First-principles data

Rh5TiZr4 (No. 123) | r²SCAN | Zr 4d PDOS per atom integrated over occupied states 2.9 | EF-referenced center of mass of the occupied Zr 4d partial DOS -2.87 eV | Ti 3d PDOS per atom integrated over occupied states 2.7 | EF-referenced center of mass of the occupied Ti 3d partial DOS -2.80 eV | Rh 4d PDOS per atom integrated over occupied states 8.3 | EF-referenced center of mass of the occupied Rh 4d partial DOS -3.28 eV
Ga2ZnAuLa (No. 119) | r²SCAN | La 5d PDOS per atom integrated over occupied states 2.2 | EF-referenced center of mass of the occupied La 5d partial DOS -2.22 eV | La 4f PDOS per atom integrated over occupied states 0.1 | EF-referenced center of mass of the occupied La 4f partial DOS -1.72 eV | Au 5d PDOS per atom integrated over occupied states 9.5 | EF-referenced center of mass of the occupied Au 5d partial DOS -4.97 eV
CrAuGeSe3 (No. 63) | r²SCAN | Ge 4p PDOS per atom integrated over occupied states 2.1 | Se 4p PDOS per atom integrated over occupied states 4.5 | centroid of the occupied Se 4p PDOS (E_VBM = 0) -3.33 eV
OsU3Tl2O12 (No. 8) | r²SCAN | U 5f PDOS per atom integrated over occupied states 2.5 | EF-referenced center of mass of the occupied U 5f partial DOS -3.16 eV | Os 5d PDOS per atom integrated over occupied states 5.1 | EF-referenced center of mass of the occupied Os 5d partial DOS -5.04 eV | O 2p PDOS per atom integrated over occupied states 4.6 | EF-referenced center of mass of the occupied O 2p partial DOS -3.91 eV
PtRhMoNb (No. 47) | r²SCAN | Nb 4d PDOS per atom integrated over occupied states 4.1 | EF-referenced center of mass of the occupied Nb 4d partial DOS -2.80 eV | Mo 4d PDOS per atom integrated over occupied states 5.2 | EF-referenced center of mass of the occupied Mo 4d partial DOS -2.54 eV | Rh 4d PDOS per atom integrated over occupied states 8.2 | EF-referenced center of mass of the occupied Rh 4d partial DOS -3.07 eV
BeLa2SiN (No. 11) | r²SCAN | La 5d PDOS per atom integrated over occupied states 1.8 | EF-referenced center of mass of the occupied La 5d partial DOS -2.21 eV | La 4f PDOS per atom integrated over occupied states 0.2 | EF-referenced center of mass of the occupied La 4f partial DOS -2.08 eV | Si 3p PDOS per atom integrated over occupied states 3.0 | EF-referenced center of mass of the occupied Si 3p partial DOS -1.73 eV
MgTe (No. 63) | r2SCAN+rVV10 | Te 5s PDOS per atom integrated over occupied states 1.9 | centroid of the occupied Te 5s PDOS (E_VBM = 0) -10.15 eV | Te 5p PDOS per atom integrated over occupied states 5.2 | centroid of the occupied Te 5p PDOS (E_VBM = 0) -1.62 eV
BiIrS (P213) | r²SCAN | S 3p PDOS per atom integrated over occupied states 4.5 | centroid of the occupied S 3p PDOS (E_VBM = 0) -4.34 eV
InZnSc6 (No. 123) | r²SCAN | Sc 3d PDOS per atom integrated over occupied states 1.9 | EF-referenced center of mass of the occupied Sc 3d partial DOS -0.99 eV | Zn 3d PDOS per atom integrated over occupied states 9.9 | EF-referenced center of mass of the occupied Zn 3d partial DOS -6.70 eV | In 5s PDOS per atom integrated over occupied states 1.3 | EF-referenced center of mass of the occupied In 5s partial DOS -5.85 eV
Rh7Sc4Ge6 (No. 229) | r²SCAN | Sc 3d PDOS per atom integrated over occupied states 1.8 | EF-referenced center of mass of the occupied Sc 3d partial DOS -2.56 eV | Rh 4d PDOS per atom integrated over occupied states 8.3 | EF-referenced center of mass of the occupied Rh 4d partial DOS -2.82 eV | Ge 4s PDOS per atom integrated over occupied states 1.4 | EF-referenced center of mass of the occupied Ge 4s partial DOS -9.22 eV
Al2CuRh4Fe (No. 123) | r²SCAN | Al 3p PDOS per atom integrated over occupied states 2.2 | EF-referenced center of mass of the occupied Al 3p partial DOS -3.81 eV
ErK3Si2O7 (No. 193) | r²SCAN | O 2p PDOS per atom integrated over occupied states 5.2 | centroid of the occupied O 2p PDOS (E_VBM = 0) -2.15 eV
C8H16Au2N8Ni (C2/m) | r2SCAN+rVV10 | N 2p PDOS per atom integrated over occupied states 3.8 | centroid of the occupied N 2p PDOS (E_VBM = 0) -5.20 eV | H 1s PDOS per atom integrated over occupied states 0.6 | centroid of the occupied H 1s PDOS (E_VBM = 0) -6.61 eV
PuNp3K4S8 (No. 166) | r2SCAN+rVV10 | K 3p PDOS per atom integrated over occupied states 6.0 | centroid of the occupied K 3p PDOS (E_VBM = 0) -14.63 eV | Np 6d PDOS per atom integrated over occupied states 1.9 | Np 5f PDOS per atom integrated over occupied states 4.2 | centroid of the occupied Np 5f PDOS (E_VBM = 0) -0.74 eV | Pu 6d PDOS per atom integrated over occupied states 2.0
CaBa6 (No. 166) | r²SCAN | Ba 5p PDOS per atom integrated over occupied states 6.0 | EF-referenced center of mass of the occupied Ba 5p partial DOS -14.66 eV
Al4InCu3La2 (No. 115) | r²SCAN | La 5d PDOS per atom integrated over occupied states 2.3 | EF-referenced center of mass of the occupied La 5d partial DOS -2.00 eV | La 4f PDOS per atom integrated over occupied states 0.1 | EF-referenced center of mass of the occupied La 4f partial DOS -1.64 eV | Cu 3d PDOS per atom integrated over occupied states 9.7 | EF-referenced center of mass of the occupied Cu 3d partial DOS -3.27 eV
BaAuSe2O6 (No. 15) | r²SCAN | O 2p PDOS per atom integrated over occupied states 4.8 | centroid of the occupied O 2p PDOS (E_VBM = 0) -3.90 eV
Ti4C2AsSe (No. 187) | r²SCAN | As 4p PDOS per atom integrated over occupied states 3.7 | EF-referenced center of mass of the occupied As 4p partial DOS -3.20 eV | Se 4p PDOS per atom integrated over occupied states 4.6 | EF-referenced center of mass of the occupied Se 4p partial DOS -4.63 eV
LaBaNaBr6 (No. 163) | r2SCAN+rVV10 | Ba 5p PDOS per atom integrated over occupied states 6.0 | centroid of the occupied Ba 5p PDOS (E_VBM = 0) -11.01 eV | La 5d PDOS per atom integrated over occupied states 1.6 | La 4f PDOS per atom integrated over occupied states 0.2 | centroid of the occupied La 4f PDOS (E_VBM = 0) -0.55 eV | Br 4p PDOS per atom integrated over occupied states 5.6
In2Sr3O5Br2 (No. 139) | r2SCAN+rVV10 | In 5s PDOS per atom integrated over occupied states 0.5 | centroid of the occupied In 5s PDOS (E_VBM = 0) -5.41 eV | In 5p PDOS per atom integrated over occupied states 0.8 | centroid of the occupied In 5p PDOS (E_VBM = 0) -3.27 eV | O 2p PDOS per atom integrated over occupied states 5.1 | centroid of the occupied O 2p PDOS (E_VBM = 0) -1.93 eV
TcK2I4Cl2 (No. 12) | r2SCAN+rVV10 | K 3p PDOS per atom integrated over occupied states 6.0 | centroid of the occupied K 3p PDOS (E_VBM = 0) -13.14 eV | Tc 4d PDOS per atom integrated over occupied states 5.4 | centroid of the occupied Tc 4d PDOS (E_VBM = 0) -3.05 eV | I 5p PDOS per atom integrated over occupied states 5.4 | centroid of the occupied I 5p PDOS (E_VBM = 0) -1.68 eV
MoFeMn2O6 (No. 1) | r2SCAN+U | O 2p PDOS per atom integrated over occupied states 5.1 | centroid of the occupied O 2p PDOS (E_VBM = 0) -4.21 eV
Cs2RbPuF6 (Fm-3m) | r2SCAN+U | Cs 5p PDOS per atom integrated over occupied states 5.9 | centroid of the occupied Cs 5p PDOS (E_VBM = 0) -9.63 eV | Rb 4p PDOS per atom integrated over occupied states 6.0 | centroid of the occupied Rb 4p PDOS (E_VBM = 0) -10.73 eV | Pu 6d PDOS per atom integrated over occupied states 1.0 | centroid of the occupied Pu 6d PDOS (E_VBM = 0) -5.72 eV
CsPdTc2O8 (C2/m) | r²SCAN | O 2p PDOS per atom integrated over occupied states 4.7 | centroid of the occupied O 2p PDOS (E_VBM = 0) -4.78 eV
Ir2RhNiLa6 (No. 146) | r²SCAN | Rh 4d PDOS per atom integrated over occupied states 8.4 | EF-referenced center of mass of the occupied Rh 4d partial DOS -2.62 eV | Ir 5d PDOS per atom integrated over occupied states 8.0 | EF-referenced center of mass of the occupied Ir 5d partial DOS -2.79 eV
InHfCu2 (No. 194) | r²SCAN | Cu 3d PDOS per atom integrated over occupied states 9.7 | EF-referenced center of mass of the occupied Cu 3d partial DOS -3.66 eV | Hf 5d PDOS per atom integrated over occupied states 3.2 | EF-referenced center of mass of the occupied Hf 5d partial DOS -2.48 eV | In 5s PDOS per atom integrated over occupied states 1.2 | EF-referenced center of mass of the occupied In 5s partial DOS -6.63 eV
Rh3GaO6 (No. 10) | r²SCAN | O 2p PDOS per atom integrated over occupied states 4.8 | EF-referenced center of mass of the occupied O 2p partial DOS -5.07 eV
MoBaON2 (No. 20) | r²SCAN | N 2p PDOS per atom integrated over occupied states 4.1 | centroid of the occupied N 2p PDOS (E_VBM = 0) -2.48 eV
Tl2PbTcBr8 (P2/m) | r2SCAN+rVV10 | Tl 6s PDOS per atom integrated over occupied states 1.9 | centroid of the occupied Tl 6s PDOS (E_VBM = 0) -3.65 eV | Tl 6p PDOS per atom integrated over occupied states 0.9 | Pb 6s PDOS per atom integrated over occupied states 2.0 | centroid of the occupied Pb 6s PDOS (E_VBM = 0) -6.92 eV | Pb 6p PDOS per atom integrated over occupied states 1.4
ZrNbCu2Si4 (P4mm) | r²SCAN | Si 3p PDOS per atom integrated over occupied states 2.9 | EF-referenced center of mass of the occupied Si 3p partial DOS -3.70 eV
In3PtLa (No. 107) | r²SCAN | In 5s PDOS per atom integrated over occupied states 1.1 | EF-referenced center of mass of the occupied In 5s partial DOS -5.80 eV | In 5p PDOS per atom integrated over occupied states 2.1 | EF-referenced center of mass of the occupied In 5p partial DOS -3.02 eV
C13H15ClN2O6 (No. 4) | r2SCAN+rVV10 | C 2p PDOS per atom integrated over occupied states 2.6 | centroid of the occupied C 2p PDOS (E_VBM = 0) -4.82 eV | H 1s PDOS per atom integrated over occupied states 0.7 | centroid of the occupied H 1s PDOS (E_VBM = 0) -5.07 eV | O 2p PDOS per atom integrated over occupied states 4.5 | centroid of the occupied O 2p PDOS (E_VBM = 0) -3.73 eV